Computed values

* MgAgZn2 (I-4m2): r2SCAN real permittivity ε′ at 633 nm -22, imaginary part of the relative permittivity at 633 nm 25
* La4Ni2C5 (Pmm2, #25): r2SCAN real permittivity ε′ at 633 nm 5.2, imaginary part of the relative permittivity at 633 nm 13
* Cs2AgSnCl6 (I4/mmm, #139): r2SCAN+rVV10 real permittivity ε′ at 633 nm 4.6, imaginary part of the relative permittivity at 633 nm 0.96
* La4Sn5Si2 (P2/m, #10): r2SCAN real permittivity ε′ at 633 nm -2.5, imaginary part of the relative permittivity at 633 nm 18
* ScNi3Ge2 (P6/mmm, #191): r2SCAN real permittivity ε′ at 633 nm 3.7, imaginary part of the relative permittivity at 633 nm 14
* Ca2In6Ga (Cmmm): r2SCAN real permittivity ε′ at 633 nm -19, imaginary part of the relative permittivity at 633 nm 23
* RhPdGe2 (Pmc2_1, #26): r2SCAN real permittivity ε′ at 633 nm 9.0, imaginary part of the relative permittivity at 633 nm 22
* LaIn3Bi2 (C2/c): r2SCAN+rVV10 real permittivity ε′ at 633 nm -16, imaginary part of the relative permittivity at 633 nm 26